With r²SCAN, we obtain for NiZrP2 (P4/nmm, tetragonal) a phonon energy below which half of the resistivity at 77 K lies of 16 meV.
Calculations on LuEu2S3 (P-3m1, trigonal) with r²SCAN yield a mean Bader basin volume (Eu) of 19.4 Å³, a mean Bader basin volume (Lu) of 14.7 Å³ and a mean Bader basin volume (S) of 27.9 Å³.
Calculations on BiLa4NS2 (Cmcm, orthorhombic) with r2SCAN+rVV10 yield a plasma frequency of 2.06 eV, a rms Fermi velocity of 3.18 ×10⁵ m/s, a resistivity times mean free path of 38.1 ×10⁻¹⁶ Ω m², a lowest plasma frequency of 1.27 eV, a highest plasma frequency of 2.43 eV and a resistivity times mean free path along best axis of 27.5 ×10⁻¹⁶ Ω m².
With r²SCAN, we obtain for NbAg7S6 (Pc, monoclinic) a nearest neighbours (Nb–S) of 2.28 Å and a nearest neighbours (Ag–S) of 2.41 Å.
Calculations on ordered Ba0.25Sr0.75S (P4/mmm, tetragonal) (for T = 600 K) with r2SCAN+rVV10 yield a frequency below which heat is carried (50%) of 49 cm-1 and a frequency below which heat is carried (90%) of 117 cm-1.
Calculations on Al3InN3P (Pm, monoclinic) with r²SCAN yield a volume of 13.7 Å³ per atom.
Calculations on MnInCr4S8 (F-43m) with r²SCAN yield a colour CIELAB (L*) of 60, a colour CIELAB (a*) of -1, a colour CIELAB (b*) of -5 and a colour CIELAB (C*) of 5.
With r2SCAN+rVV10, we obtain for imiterite (HgAg2S2) a density of 7.88 g/cm³, an energy above competing phases of -4 meV/atom and a cohesive energy of 2.81 eV/atom. Experiment gives it a density of 7.846 g/cm³ (imiterite, calculated from cell, X-ray).
Calculations on CaSiTeO6 (P-6c2) (+3% uniaxial strain along [0001]) with HLE16 yield a mean electronic relative permittivity of 3.006, a long-wavelength refractive index (mean over directions) of 1.734 and a birefringence (extraordinary less ordinary index) of -0.178.
Calculations on Cs2NaC2O6 (R-3m, rhombohedral) with r²SCAN yield an interband ε2 (0.5 eV) of 0.00, an interband ε2 (0.75 eV) of 0.00, an interband ε2 (1 eV) of 0.00, an interband ε2 (1.25 eV) of 0.25, an interband ε2 (1.5 eV) of 3.6 and an interband ε2 (2 eV) of 0.60.
Calculations on PaNH2 (Pmmn, orthorhombic) with r2SCAN shifted to the HSE06 gap yield a calculated onset above band gap of 0.22 eV, an onset of direct absorption at 10 per μm of 1.66 eV, a direct absorption at 589 nm of 14 per μm and an efficiency of an ideal solar cell 0.5 μm thick by direct absorption of 24.0 %.
With r2SCAN+rVV10, we obtain for Cs6CmS4 (P63mc) an energy above hull of 5 meV/atom, a cohesive energy of 3.36 eV/atom, a density of 4.34 g/cm³, a net moment of 0.00 μB per formula unit and a formation energy with spin-orbit coupling of -1.442 eV/atom.
With r2SCAN+rVV10, we obtain for the (001) surface of NbSbF10 (P-1) (ending in F over F, from the bulk band edges) a surface ionization energy of 11.11 eV.
With r²SCAN, we obtain for UCuBa2O6 (I4/m, tetragonal) (for T = 300 K) a cubic forces at classical thermal displacements percent of harmonic of 15, a four phonon percent of heat carrying phonons scattering of 18 and a tunnelling percent of conductivity of 16.
With r2SCAN+rVV10, we obtain for Ca3Au4B2F32 (P3, trigonal) a barrier to sliding of 1.70 meV/Å² and a barrier to sliding, at the harder gap if there are two of 1.70 meV/Å².
Calculations on ScCuBaTe2Se (Cmcm, orthorhombic) (for T = 300 K) with r2SCAN+rVV10 yield a lattice thermal conductivity of 2.4 W/(m K), an isotopically pure lattice thermal conductivity of 2.5 W/(m K), a lattice thermal conductivity in 100 nm grains of 1.8 W/(m K), a lattice thermal diffusivity of 1.6 mm²/s, an isochoric heat capacity of 1.49 MJ/(m³ K) and a heat capacity weighted anharmonic linewidth percent of frequency of 3.0.
With r2SCAN+rVV10, we obtain for C22H22Cl2CuN2O8S2 (P-1, triclinic) an other spins edge below the valence band top of 0.24 eV and an other spins edge above the conduction band bottom of 1.06 eV.
Calculations on a MoSi2 contact to Si(111), with segregated Pt with r²SCAN yield an interface energy of 1.18 J/m².
With GGA-PBEsol, we obtain for InZr2N (P63/mmc, hexagonal) (-0.75% axial strain in the [0001] direction) a lowest optical phonon at the zone centre (negative if imaginary) of 67.35 cm⁻¹.
With r2SCAN+rVV10, we obtain for C4H14ClErO9 (C2/c, monoclinic) an electrons per atom (filled shells, O 2p) of 4.9, a band centre from the valence band top (filled shells, O 2p) of -3.11 eV, an electrons per atom (filled shells, Cl 3p) of 5.6 and a band centre from the valence band top (filled shells, Cl 3p) of -0.37 eV.
With r²SCAN, we obtain for Ti2PtBa4O10 (Cmce, orthorhombic) a mean phonon frequency (Ba) of 99 cm-1, a mean phonon frequency (Pt) of 188 cm-1, a mean phonon frequency (Ti) of 331 cm-1 and a mean phonon frequency (O) of 390 cm-1.
Calculations on C10H5IO3 (P-1, triclinic) with r2SCAN+rVV10 shifted to the HSE06 gap yield a refractive index at 589 nm (at 4° from b) of 1.65, a refractive index at 589 nm (at 27° from a) of 2.12 and a refractive index at 589 nm (at 26° from c) of 2.35.
With r2SCAN + SOC, we obtain for holes in PdHfSi (Pnma, orthorhombic) (remark: The undoped crystal's own electrons and holes change the coefficient by 10 μV/K or more up to 10²⁰ per cm³ at 300 K, up to 10²¹ at 600 K and up to 10²¹ at 900 K, and the second set's often at heavier doping and lower temperature too. Those values, of which some even have their sign reversed, hang on the overlap, and on giving electrons and holes the same relaxation time. HSE06 gives these bands no gap) a highest power factor over relaxation time (300 K) of 11 ×10¹⁰ W/(m K² s), a highest power factor over relaxation time (600 K) of 18 ×10¹⁰ W/(m K² s) and a highest power factor over relaxation time (900 K) of 15 ×10¹⁰ W/(m K² s).
Calculations on ZnCaPH(11-20) surface (R-3m, rhombohedral) (t_film = 6.0 Å) with r²SCAN yield a calculated band gap of 1.25 eV.